DFT results

H6 Na1 Ru1 Y1 (F-43m, No. 216) by r2SCAN shifted to the HSE06 gap → long-wavelength refractive index 2.19, high-frequency dielectric constant 4.80, index of refraction at 589 nm 2.26, Abbe number 23, direct absorption onset at α = 1 μm⁻¹ 4.05 eV, theoretical E<sub>onset</sub> − E<sub>g</sub> 0.10 eV
Mn1 Nb3 P4 (P-6m2, No. 187) by r2SCAN+rVV10 → net magnetization 0.00 μB/atom
C14 SrMg<sub>2</sub> by DFT-r2SCAN → shear modulus of elasticity 18 GPa, Young modulus 44 GPa
As2 Cd4 P1 Rb1 (R-3m, No. 166) by r2SCAN+rVV10 → ΔE<sub>f</sub> -0.31 eV atom⁻¹
Pd1 Pt3 Rh3 (R-3, No. 148) by DFT-r2SCAN → theoretical E<sub>g</sub> 0.00 eV
Ca1 Mg5 Sb4 (P-3m1, No. 164) by strained cells' stresses (r2SCAN+rVV10) → P-wave modulus M as provided to AMSET 77 GPa
Zr2ZnSi (Amm2) by DFT-r2SCAN → d<sub>NN</sub>(Zn–Si) 2.44 Å, d<sub>NN</sub>(Zr–Si) 2.78 Å, d<sub>NN</sub>(Zr–Zn) 2.79 Å
Ag3 Ni1 O8 P2 (C2/m, No. 12) by r2SCAN+U → Ag 4d PDOS per atom integrated over occupied states 9.8, mean energy of the filled silver 4d states measured from the Fermi level -2.01 eV, Ni 3d PDOS per atom integrated over occupied states 8.2, mean energy of the filled nickel 3d states measured from the Fermi level -3.16 eV, P 3p PDOS per atom integrated over occupied states 1.1, mean energy of the filled phosphorus 3p states measured from the Fermi level -6.05 eV
Y8Pd2Pt (C2/m) by DFT-r2SCAN → DOS at E<sub>F</sub> 0.90 per eV per atom
Co3 N1 Pt1 (Pm-3m, No. 221) by DFT-r2SCAN → average volume of cobalt atoms by Bader partitioning 9.2 Å^3, average volume of platinum atoms by Bader partitioning 18.7 Å^3, average volume of nitrogen atoms by Bader partitioning 8.0 Å^3
C3H7CdNO6 (Pna21) by r2SCAN+rVV10 → formation energy relative to the convex hull 101 meV/atom, cohesive energy E<sub>c</sub> 4.39 eV atom⁻¹, theoretical density 2.54 g/cm3
Magnéli phase Ti<sub>9</sub>O<sub>17</sub>, -2% equibiaxial strain in (010) by DFT-r2SCAN → longest O–neighbour distance in the first coordination sphere 2.149 Å, lattice strain Δd/d<sub>0</sub> of the (010) planes 1.486 %